First-principles data

Within r2SCAN+rVV10, barium indium arsenide (Ba3In2As4) in C2/c, no. 15 is found to have a conventional cell volume (Z = 4) of 1154 Å³.
Er2CdS4 in Fd-3m was studied in revTPSS, where its cell volume equals 1392 Å³, its number of formula units Z equals 8 and its volume per atom equals 24.85 Å³.
Within DFT-r2SCAN, mercury zinc telluride (HgZn3Te4) in I-42m, no. 121 is found to have a volume of the conventional unit cell of 481.9 Å³, a number of formula units Z of 2 and a volume per atom of 30.12 Å³.
Ca3NAs in Pm-3m, no. 221 was studied in SevenNet-0 (machine-learned potential), where its conventional cell volume equals 108.0 Å³ and its number of atoms in the cell equals 5.
ordered Na0.5Cs0.5CaCl3 in R3, no. 146 was studied in DFT-r2SCAN, where its conventional cell volume (hexagonal axes, 30 atoms) equals 888.7 Å³.
Within SCAN, ordered Mg0.5Zn0.5S0.75Te0.25 in P3m1, no. 156 is found to have a volume of the conventional unit cell (8 atoms) of 185.0 Å³.
Within SevenNet-0 (machine-learned potential), zirconium silicide (Zr3Si) in I4/mmm, no. 139 is found to have a volume of the unit cell (Z = 2) of 162.3 Å³.
Within DFT-PBE, manganese titanium fluoride (MnTiF6) in R-3, no. 148 is found to have a unit cell volume (hexagonal axes, 24 atoms) of 379.0 Å³.
AlPTe2Se2 in P1 was studied in MACE-MPA-0 (machine-learned potential), where its cell volume (6 atoms) equals 188.2 Å³.
Within PBE+D3(BJ), In2SeS in R3m is found to have a cell volume V (hexagonal axes) of 329.2 Å³, a number of atoms in the cell of 12 and a volume per atom of 27.44 Å³.
Within DFT-r2SCAN, thulium titanium nitride (Tm5Ti3N8) in R-3m, no. 166 is found to have a unit cell volume (hexagonal axes, 48 atoms) of 570.7 Å³.
SrPbSiS4 in Pnma was studied in DFT-r2SCAN, where its unit cell volume (Z = 4) equals 723.8 Å³.